Computed values

α-Li3AlF6, Li vacancy, at (0.13, 0.65, 0.49), Wyckoff 4a by r2SCAN with HSE06 band edges (remark: further charges may be stable) => zero-phonon energy for electron capture at a centre of charge 0 7.69 eV, relaxation energy for electron capture in charge state 0 2.56 eV, avg. phonon energy (e⁻ capture at q = 0) 54 meV, lower-bound estimate of the Huang–Rhys parameter S for electron trapping in charge state 0 47.3, classical barrier for nonradiative electron capture in the 0 charge state 2.56 eV, Eem (radiative e⁻ capture, initial charge 0) 5.13 eV
YSc3O6 (Ia-3), O vacancy by DD-RSH-CAM (remark: further charges may be stable) => zero-phonon line for hole capture in charge state +1 4.19 eV, Franck–Condon shift for hole capture at charge +1 1.23 eV, avg. phonon energy (h⁺ capture at q = +1) 57 meV, lower limit of the Huang-Rhys parameter for hole capture at q = +1 21.4, ΔEb (classical, nonradiative hole capture, q = +1) 1.79 eV, photoluminescence peak energy for radiative recombination of a valence-band hole with the defect in charge state +1 2.96 eV
CdGa4Sb4Se (R3m), Se vacancy by r2SCAN+rVV10 with HSE06 band edges => zero-phonon line for hole capture in charge state -1 0.64 eV, Franck–Condon shift for hole capture at charge -1 0.30 eV, avg. phonon energy (h⁺ capture at q = -1) 9 meV, lower limit of the Huang-Rhys parameter for hole capture at q = -1 32.2, ΔEb (classical, nonradiative hole capture, q = -1) 0.09 eV, photoluminescence peak energy for radiative recombination of a valence-band hole with the defect in charge state -1 0.33 eV
Zn2TaN3 (Cmc21), N vacancy, Wyckoff site 8b, x = 0.16, y = 0.17, z = 0.38 by r2SCAN with HSE06 band edges => zero-phonon line for hole capture in charge state 0 2.49 eV, Franck–Condon shift for hole capture at charge 0 0.41 eV, avg. phonon energy (h⁺ capture at q = 0) 61 meV, lower limit of the Huang-Rhys parameter for hole capture at q = 0 6.8, ΔEb (classical, nonradiative hole capture, q = 0) 2.61 eV, photoluminescence peak energy for radiative recombination of a valence-band hole with the defect in charge state 0 2.08 eV
wurtzite MgSe (P63mc), Se vacancy by r2SCAN+rVV10 with HSE06 band edges (remark: further charges may be stable) => zero-phonon line for hole capture in charge state 0 1.99 eV, avg. phonon energy (h⁺ capture at q = 0) 25 meV
chalcopyrite AgGaS2, antisite Ga on the S sublattice by r2SCAN with HSE06 band edges (remark: further charges may be stable) => zero-phonon line for hole capture in charge state 0 1.23 eV, Franck–Condon shift for hole capture at charge 0 0.27 eV, avg. phonon energy (h⁺ capture at q = 0) 24 meV, lower limit of the Huang-Rhys parameter for hole capture at q = 0 11.4, ΔEb (classical, nonradiative hole capture, q = 0) 0.85 eV, photoluminescence peak energy for radiative recombination of a valence-band hole with the defect in charge state 0 0.96 eV
Ge(SO3)2 (P21/c), Sb atom occupying a Ge lattice site by r2SCAN with HSE06 band edges => zero-phonon line for hole capture in charge state -1 2.87 eV, Franck–Condon shift for hole capture at charge -1 1.47 eV, avg. phonon energy (h⁺ capture at q = -1) 58 meV, lower limit of the Huang-Rhys parameter for hole capture at q = -1 25.4, ΔEb (classical, nonradiative hole capture, q = -1) 0.33 eV, photoluminescence peak energy for radiative recombination of a valence-band hole with the defect in charge state -1 1.40 eV
SrV2O6 (C2/m), Si atom occupying a vanadium lattice site by r2SCAN with HSE06 band edges (remark: The perfect crystal gains by a distortion that a defect or a carrier set off in another calculation, so it is probably unstable at 0 K, and these numbers are for the undistorted form) => zero-phonon energy for electron capture at a centre of charge 0 2.62 eV, relaxation energy for electron capture in charge state 0 0.94 eV, avg. phonon energy (e⁻ capture at q = 0) 66 meV, lower-bound estimate of the Huang–Rhys parameter S for electron trapping in charge state 0 14.1, Eem (radiative e⁻ capture, initial charge 0) 1.68 eV
polar orthorhombic ZrO2, interstitial Li atom by DFT-HSE06 (remark: further charges may be stable) => zero-phonon line for hole capture in charge state 0 4.99 eV, Franck–Condon shift for hole capture at charge 0 1.06 eV, avg. phonon energy (h⁺ capture at q = 0) 63 meV, lower limit of the Huang-Rhys parameter for hole capture at q = 0 16.8, ΔEb (classical, nonradiative hole capture, q = 0) 3.65 eV, photoluminescence peak energy for radiative recombination of a valence-band hole with the defect in charge state 0 3.93 eV
Al2GeSe (I-42d), Al vacancy by r2SCAN with HSE06 band edges => zero-phonon energy for electron capture at a centre of charge 0 1.08 eV, relaxation energy for electron capture in charge state 0 0.71 eV, avg. phonon energy (e⁻ capture at q = 0) 15 meV, lower-bound estimate of the Huang–Rhys parameter S for electron trapping in charge state 0 46.2, classical barrier for nonradiative electron capture in the 0 charge state 0.05 eV
Ca2LaNbO6 (Pc), Ce atom occupying a Ca lattice site, at (0.23, 0.25, 0.75), Wyckoff 2a by r2SCAN with HSE06 band edges (remark: further charges may be stable) => zero-phonon line for hole capture in charge state +1 3.49 eV, Franck–Condon shift for hole capture at charge +1 1.03 eV, avg. phonon energy (h⁺ capture at q = +1) 73 meV, lower limit of the Huang-Rhys parameter for hole capture at q = +1 14.1, ΔEb (classical, nonradiative hole capture, q = +1) 1.47 eV, photoluminescence peak energy for radiative recombination of a valence-band hole with the defect in charge state +1 2.46 eV
beta-AgVO3 (Cm), vanadium vacancy, at (0.87, 0, 0.3), Wyckoff 2a by r2SCAN with HSE06 band edges (remark: further charges may be stable) => zero-phonon line for hole capture in charge state -4 2.03 eV, Franck–Condon shift for hole capture at charge -4 0.35 eV, avg. phonon energy (h⁺ capture at q = -4) 33 meV, ΔEb (classical, nonradiative hole capture, q = -4) 2.05 eV, photoluminescence peak energy for radiative recombination of a valence-band hole with the defect in charge state -4 1.69 eV, emission FWHM at 300 K for hole capture in charge state -4 0.34 eV
Ga4SiO8 (C2/m), Mn on Ga's site, site 4i at 0.46 0 0.28 by r2SCAN with HSE06 band edges (remark: further charges may be stable) => zero-phonon energy for electron capture at a centre of charge +1 2.57 eV, relaxation energy for electron capture in charge state +1 1.25 eV, avg. phonon energy (e⁻ capture at q = +1) 85 meV, lower-bound estimate of the Huang–Rhys parameter S for electron trapping in charge state +1 14.6, classical barrier for nonradiative electron capture in the +1 charge state 0.35 eV, Eem (radiative e⁻ capture, initial charge +1) 1.32 eV
InNbO4 (P2/c), Cl atom occupying an O lattice site, at (x, y, z) = (0.24, 0.12, 0.6), Wyckoff 4g by r2SCAN with HSE06 band edges => zero-phonon line for hole capture in charge state 0 3.91 eV, Franck–Condon shift for hole capture at charge 0 0.84 eV, avg. phonon energy (h⁺ capture at q = 0) 73 meV, lower limit of the Huang-Rhys parameter for hole capture at q = 0 11.6, ΔEb (classical, nonradiative hole capture, q = 0) 2.81 eV, photoluminescence peak energy for radiative recombination of a valence-band hole with the defect in charge state 0 3.07 eV
C11H10Cu2I2N2S (P-1), H vacancy, 2i Wyckoff site with reduced coordinates (0.02, 0.3, 0.03) by r2SCAN+rVV10 with HSE06 band edges (remark: further charges may be stable) => zero-phonon energy for electron capture at a centre of charge 0 1.47 eV, relaxation energy for electron capture in charge state 0 1.42 eV, avg. phonon energy (e⁻ capture at q = 0) 56 meV, classical barrier for nonradiative electron capture in the 0 charge state 0.00 eV
Pt2SnS6 (C2/m), Sn on S's site, site 4i at 0.32 0 0.42 by r2SCAN+rVV10 with HSE06 band edges (remark: further charges may be stable) => zero-phonon line for hole capture in charge state -1 1.15 eV, Franck–Condon shift for hole capture at charge -1 0.09 eV, photoluminescence peak energy for radiative recombination of a valence-band hole with the defect in charge state -1 1.05 eV, emission FWHM at 300 K for hole capture in charge state -1 0.16 eV
Zn2BeO3 (Imm2), native O interstitial by r2SCAN with HSE06 band edges => zero-phonon line for hole capture in charge state -1 2.57 eV, Franck–Condon shift for hole capture at charge -1 1.83 eV
Sc3InS6 (R3), antisite S on the In sublattice by r2SCAN with HSE06 band edges => zero-phonon energy for electron capture at a centre of charge 0 1.43 eV, relaxation energy for electron capture in charge state 0 0.65 eV, avg. phonon energy (e⁻ capture at q = 0) 23 meV, lower-bound estimate of the Huang–Rhys parameter S for electron trapping in charge state 0 28.8, classical barrier for nonradiative electron capture in the 0 charge state 0.23 eV, Eem (radiative e⁻ capture, initial charge 0) 0.78 eV
Ca6HfO8 (Fm-3m), Ca vacancy by r2SCAN with HSE06 band edges => zero-phonon energy for electron capture at a centre of charge -1 4.22 eV, relaxation energy for electron capture in charge state -1 1.16 eV, avg. phonon energy (e⁻ capture at q = -1) 49 meV, lower-bound estimate of the Huang–Rhys parameter S for electron trapping in charge state -1 23.8, classical barrier for nonradiative electron capture in the -1 charge state 2.00 eV, Eem (radiative e⁻ capture, initial charge -1) 3.05 eV
ZnIn2Se2S2 (P1), Zn vacancy by r2SCAN+rVV10 with HSE06 band edges (remark: further charges may be stable) => zero-phonon energy for electron capture at a centre of charge -1 0.88 eV, relaxation energy for electron capture in charge state -1 0.37 eV, avg. phonon energy (e⁻ capture at q = -1) 21 meV, lower-bound estimate of the Huang–Rhys parameter S for electron trapping in charge state -1 17.5, classical barrier for nonradiative electron capture in the -1 charge state 0.18 eV, Eem (radiative e⁻ capture, initial charge -1) 0.52 eV
Ge7Si25 (P1), interstitial H by r2SCAN with HSE06 band edges => zero-phonon energy for electron capture at a centre of charge 0 0.80 eV, relaxation energy for electron capture in charge state 0 0.87 eV
SnGe3O8 (Immm), Ge on Sn's site by DD-RSH-CAM => zero-phonon energy for electron capture at a centre of charge +1 3.62 eV, relaxation energy for electron capture in charge state +1 1.50 eV, avg. phonon energy (e⁻ capture at q = +1) 61 meV, lower-bound estimate of the Huang–Rhys parameter S for electron trapping in charge state +1 24.5, classical barrier for nonradiative electron capture in the +1 charge state 0.75 eV, Eem (radiative e⁻ capture, initial charge +1) 2.12 eV
ordered Sb2Se0.75S2.25 (P-1), Te atom occupying a Sb lattice site, 2i Wyckoff site with reduced coordinates (0.05, 0.47, 0.35) by r2SCAN+rVV10 with HSE06 band edges => zero-phonon energy for electron capture at a centre of charge 0 1.11 eV, relaxation energy for electron capture in charge state 0 0.89 eV, avg. phonon energy (e⁻ capture at q = 0) 15 meV, lower-bound estimate of the Huang–Rhys parameter S for electron trapping in charge state 0 60.7, classical barrier for nonradiative electron capture in the 0 charge state 0.01 eV
InSbSe (Pm), Sb vacancy, at (0.2, 0, 0.39), Wyckoff 1a by r2SCAN+rVV10 with HSE06 band edges => zero-phonon energy for electron capture at a centre of charge 0 0.72 eV, relaxation energy for electron capture in charge state 0 0.21 eV, Eem (radiative e⁻ capture, initial charge 0) 0.51 eV, emission bandwidth at 300 K for electron capture by a center of charge 0 0.25 eV